Calculated properties

compound  space group  case  method  remark  result
Ag2CdSiTe2Se2  C2  Se vacancy  DD-RSH-CAM  -  transition level (2+/0) above E_v 0.20 eV; transition level (2+/0) below E_c 1.40 eV; acceptor ionization energy (0/-) 1.40 eV; acceptor level (0/-) below E_c 0.20 eV
amorphous ZrAlO (atomic ratio Zr:Al:O = 18.2:18.2:63.6)  -  Ge-for-Al substitution (GeAl), average over sites  HSE06  this method failed its lab check; a learned potential made the glass  donor level (+/0) above E_v 4.62 eV; donor ionization energy (+/0) 0.65 eV; acceptor ionization energy (0/-) 3.19 eV; acceptor level (0/-) below E_c 2.08 eV; transition level (+/-) above E_v 3.91 eV; transition level (+/-) below E_c 1.36 eV
cubic cesium hexachlorogermanate  No. 225  Ga-for-Ge substitution (GaGe)  HSE06  further charges may be stable  transition level (+/-) above E_v 1.33 eV; transition level (+/-) below E_c 2.14 eV
tetragonal Ag2SnTe4Zn  No. 82  N-for-Te substitution (NTe)  r2SCAN+rVV10 with HSE06 band edges  -  acceptor ionization energy (0/-) 0.04 eV; acceptor level (0/-) below E_c 0.84 eV
monoclinic K2S2SeTh  No. 12  Nb-for-Th substitution (NbTh)  r2SCAN+rVV10 with HSE06 band edges  -  double donor level (2+/+) above E_v 0.37 eV; double donor level (2+/+) below E_c 3.29 eV; donor level (+/0) above E_v 1.94 eV; donor ionization energy (+/0) 1.73 eV; acceptor ionization energy (0/-) 2.57 eV; acceptor level (0/-) below E_c 1.09 eV
2H-YCuO2  P63/mmc  interstitial Cu  DD-RSH-CAM  further charges may be stable  donor level (+/0) above E_v 3.37 eV; donor ionization energy (+/0) 1.64 eV
triclinic O8P2SnSrZn  No. 2  Al-for-Zn substitution (AlZn)  HSE06  -  donor level (+/0) above E_v 3.66 eV; donor ionization energy (+/0) 0.86 eV; acceptor ionization energy (0/-) 3.88 eV; acceptor level (0/-) below E_c 0.65 eV
orthorhombic Ca7Ge3H3Li  No. 62  vacancy on the Ge sublattice (VGe), 4c position, (x, y, z) = (0.39, 0.25, 0.42)  HSE06  further charges may be stable  triple donor level (3+/2+) above E_v 0.04 eV; triple donor level (3+/2+) below E_c 1.20 eV; double donor level (2+/+) above E_v 1.19 eV; double donor level (2+/+) below E_c 0.05 eV; donor level (+/0) above E_v 1.23 eV; donor ionization energy (+/0) 0.01 eV
zinc blende indium(III) phosphide  -  vacancy–Mg complex (VP–MgIn)  r2SCAN  at or just beyond a band edge in HSE06  acceptor ionization energy (0/-) 1.09 eV
rhombohedral O2RbTm  No. 166  N-for-O substitution (NO)  r2SCAN with HSE06 band edges  4f levels left out  acceptor ionization energy (0/-) 2.47 eV; acceptor level (0/-) below E_c 2.69 eV
Bi2(SeO3)2(SeO4)  C2/c  interstitial H  r2SCAN with HSE06 band edges  -  transition level (+/-) above E_v 2.37 eV; transition level (+/-) below E_c 2.62 eV
monoclinic C2H9BKN  No. 14  O-for-N substitution (ON)  r2SCAN+rVV10 with HSE06 band edges  -  donor level (+/0) above E_v 1.89 eV; donor ionization energy (+/0) 3.13 eV; acceptor ionization energy (0/-) 3.89 eV; acceptor level (0/-) below E_c 1.13 eV
ordered Hf0.5Zr0.5O2  No. 2  N-for-O substitution (NO), crystallographic site 2i, (x, y, z) = (0.43, 0.17, 0.34)  HSE06  further charges may be stable  triple donor level (3+/2+) above E_v 1.55 eV; triple donor level (3+/2+) below E_c 3.88 eV; double donor level (2+/+) above E_v 1.61 eV; double donor level (2+/+) below E_c 3.82 eV; donor level (+/0) above E_v 1.91 eV; donor ionization energy (+/0) 3.52 eV
monoclinic GaLa2N3  No. 15  Zr-for-La substitution (ZrLa), site (0.24, 0.21, 0.85), multiplicity 8, Wyckoff letter f  r2SCAN with HSE06 band edges  further charges may be stable  donor level (+/0) above E_v 2.47 eV; donor ionization energy (+/0) 0.15 eV
orthorhombic AsMgPSn  No. 24  H interstitial defect (H_i)  HSE06  -  transition level (+/-) above E_v 1.34 eV; transition level (+/-) below E_c 0.37 eV
BaSr2O3  Immm  Li on Sr's site  r2SCAN with HSE06 band edges  further charges may be stable  acceptor ionization energy (0/-) 0.51 eV; acceptor level (0/-) below E_c 3.41 eV
amorphous AlHfO (atomic ratio Al:Hf:O = 25:12.5:62.5)  -  Cd-for-Hf substitution (CdHf), average over sites  r2SCAN  the same calculation in HSE06 failed its lab check; a learned potential made the glass  acceptor ionization energy (0/-) 1.26 eV; double acceptor level (-/2-) above E_v 0.68 eV; transition level (0/2-) above E_v 0.97 eV
diamond cubic silicon  No. 227  Pt–In complex (PtSi–InSi)  HSE06  -  donor level (+/0) above E_v 0.42 eV; donor ionization energy (+/0) 0.73 eV; acceptor ionization energy (0/-) 0.71 eV; acceptor level (0/-) below E_c 0.43 eV
monoclinic O9Ta2Te2  No. 14  W-for-Ta substitution (WTa), Wyckoff 4e, x = 0.37, y = 0.0, z = 0.6  DD-RSH-CAM  -  donor level (+/0) above E_v 3.93 eV; donor ionization energy (+/0) 1.92 eV
chalcopyrite cadmium germanium phosphide  No. 122  H interstitial defect (H_i)  r2SCAN with HSE06 band edges  further charges may be stable  transition level (+/-) above E_v 1.32 eV; transition level (+/-) below E_c 0.34 eV
BiAsO4  P21/c  interstitial O  DD-RSH-CAM  -  double donor level (2+/+) above E_v 1.79 eV; double donor level (2+/+) below E_c 4.03 eV; donor level (+/0) above E_v 1.87 eV; donor ionization energy (+/0) 3.94 eV; transition level (0/2-) above E_v 3.00 eV; transition level (0/2-) below E_c 2.82 eV
HfO2  Pca21  Mg on Hf's site next to interstitial H  HSE06  -  transition level (-/3-) above E_v 4.52 eV; transition level (-/3-) below E_c 1.57 eV
orthorhombic AsPSiZn  No. 24  C-for-As substitution (CAs)  r2SCAN with HSE06 band edges  -  acceptor ionization energy (0/-) 0.04 eV; acceptor level (0/-) below E_c 1.78 eV
monoclinic HgTe3Zn2  No. 9  Fe-for-Zn substitution (FeZn), 4a position with (x, y, z) = (0.0, 0.42, 0.0)  r2SCAN+rVV10 with HSE06 band edges  further charges may be stable  donor level (+/0) above E_v 0.31 eV; donor ionization energy (+/0) 1.13 eV; acceptor ionization energy (0/-) 1.26 eV; acceptor level (0/-) below E_c 0.17 eV
monoclinic Cu2HgSe2SiTe2  No. 5  vacancy on the Cu sublattice (VCu)  r2SCAN+rVV10 with HSE06 band edges  -  acceptor ionization energy (0/-) 0.02 eV; acceptor level (0/-) below E_c 0.82 eV
rhombohedral B2BiLuO6  No. 148  vacancy on the B sublattice (VB)  r2SCAN with HSE06 band edges  -  triple donor level (3+/2+) above E_v 0.16 eV; triple donor level (3+/2+) below E_c 5.09 eV; double donor level (2+/+) above E_v 0.71 eV; double donor level (2+/+) below E_c 4.54 eV; donor level (+/0) above E_v 1.43 eV; donor ionization energy (+/0) 3.82 eV
tetragonal GeIn2Se  No. 122  vacancy on the In sublattice (VIn)  r2SCAN+rVV10 with HSE06 band edges  further charges may be stable  transition level (+/-) above E_v 0.37 eV; transition level (+/-) below E_c 0.12 eV
tetragonal Cu2GeMgTe4  No. 121  vacancy on the Cu sublattice (VCu)  HSE06  -  acceptor ionization energy (0/-) 0.05 eV; acceptor level (0/-) below E_c 0.83 eV
RuPSe  P21/c  Ru vacancy  r2SCAN with HSE06 band edges  further charges may be stable  donor level (+/0) above E_v 0.40 eV; donor ionization energy (+/0) 0.41 eV; acceptor ionization energy (0/-) 0.62 eV; acceptor level (0/-) below E_c 0.20 eV; double acceptor level (-/2-) above E_v 0.72 eV; double acceptor level (-/2-) below E_c 0.10 eV
MgHg3Te4  P-43m  Te on Hg's site  r2SCAN+rVV10 with HSE06 band edges  -  double donor level (2+/+) above E_v 0.22 eV; double donor level (2+/+) below E_c 0.55 eV; donor level (+/0) above E_v 0.30 eV; donor ionization energy (+/0) 0.46 eV
tetragonal ordered Mg0.5Zn0.5S  No. 115  antisite S on the Zn sublattice (SZn)  HSE06  further charges may be stable  double donor level (2+/+) above E_v 0.48 eV; double donor level (2+/+) below E_c 3.32 eV; donor level (+/0) above E_v 0.79 eV; donor ionization energy (+/0) 3.02 eV; transition level (0/2-) above E_v 2.23 eV; transition level (0/2-) below E_c 1.57 eV
rhombohedral La2MgNiO6  No. 148  vacancy on the Ni sublattice (VNi)  r2SCAN with HSE06 band edges  further charges may be stable  triple acceptor level (2-/3-) above E_v 1.41 eV; triple acceptor level (2-/3-) below E_c 1.26 eV; transition level (3-/4-) above E_v 1.56 eV; transition level (3-/4-) below E_c 1.11 eV